[r²SCAN+U] CaMnO2 (space group I41/amd, tetragonal): net magnetic moment = 0.00 μB per formula unit
[HSE06] Cu2ZnO4 (space group Fd-3m, cubic): net magnetic moment = 3.99 μB per formula unit
[r²SCANh] inverse trirutile Cr2WO6 (space group P42/mnm): net magnetic moment = 0.00 μB per formula unit
[PBE] MnFeNi6 (space group P4/mmm, tetragonal): net magnetic moment = 9.97 μB per formula unit
[r2SCAN] TaMoO4 (space group Cmmm, orthorhombic): net magnetic moment = 0.00 μB per formula unit
[r2SCAN] TiVAl5Si (space group P4/mmm, tetragonal): net magnetic moment = 0.00 μB per formula unit
[PBEsol+SOC] NaCeSe2 (space group R-3m): net magnetic moment = 0.95 μB per formula unit
[PBEsol] NbWCo6 (space group Pmm2, orthorhombic) (remark: another spin order may be lower): net magnetic moment = 2.46 μB per formula unit
[r²SCAN+rVV10] In5SnSb3Te (space group P1, triclinic): net magnetic moment = 0.00 μB per formula unit
[PBEsol] trihafnium tetranitride (space group Imma, orthorhombic): net magnetic moment = 0.00 μB per formula unit
[r2SCAN] VNi2Pt7 (space group Pm) (remark: the magnetic order is undecided): net magnetic moment = 0.00 μB per formula unit
[HISS] FeCo2Ga4 (space group I4/mmm, tetragonal) (remark: doubtful: the cell isn't fully relaxed): net magnetic moment = 5.44 μB per formula unit
[PBE+U] Cr7PtO12 (space group R-3, rhombohedral) (remark: another spin order may be lower): net magnetic moment = 20.0 μB per formula unit
[r2SCAN] Mg2Ti3O8 (space group P63mc): net magnetic moment = 0.00 μB per formula unit
[r2SCAN] Ca2FeAlAsO3 (space group P4/nmm, tetragonal): net magnetic moment = 0.00 μB per formula unit
[r2SCAN] W5AuBi (space group I4/mmm, tetragonal): net magnetic moment = 0.00 μB per formula unit
[r2SCAN] Ba5PtAuAl18 (space group P4/nmm, tetragonal): net magnetic moment = 0.00 μB per formula unit
[r2SCAN] CaZn26OS26 (space group P1, triclinic): net magnetic moment = 0.00 μB per formula unit
[r²SCAN+rVV10] bismuth antimonide (space group Fm-3m, cubic): net magnetic moment = 0.00 μB per formula unit
[rev-vdW-DF2] NaH (space group P63/mmc): net magnetic moment = 0.00 μB per formula unit
[r2SCAN] LaAg4Sc3S8 (space group P3m1, trigonal): net magnetic moment = 0.00 μB per formula unit
[r2SCAN] Ba2NiThO6 (space group P63/mmc, hexagonal): net magnetic moment = 0.00 μB per formula unit
[r²SCAN+U] Ca2Co3O8 (space group P-1, triclinic) (remark: the magnetic order is undecided): net magnetic moment = 1.00 μB per formula unit
[r2SCAN] ScFeGe (space group P-62m, hexagonal) (remark: other calculations of this phase find no net moment): net magnetic moment = 2.70 μB per formula unit
[PBEsol] Ta5Cr5N12 (space group P321, trigonal) (remark: another spin order may be lower): net magnetic moment = 7.04 μB per formula unit
[r2SCAN] Na2Ca(SO4)2 (space group C2/c): net magnetic moment = 0.00 μB per formula unit
[r²SCAN+rVV10] B2 IrAl: net magnetic moment = 0.00 μB per formula unit
[r²SCAN+rVV10] RbTlI2 (space group P4/mmm, tetragonal): net magnetic moment = 0.00 μB per formula unit
[r²SCAN+U] Ba2ErV3O11 (space group P21/c, monoclinic) (remark: 4f moments left out): net magnetic moment = 0.00 μB per formula unit
[r2SCAN] Sc7P3 (space group P63mc, hexagonal): net magnetic moment = 1.10 μB per formula unit
[r²SCAN+U] TlCeIn2I6 (space group R3): net magnetic moment = 1.0 μB per formula unit
[PBEsol+SOC] NiAs-type ferrous telluride (remark: other calculations of this phase find no net moment): net magnetic moment = 1.44 μB per formula unit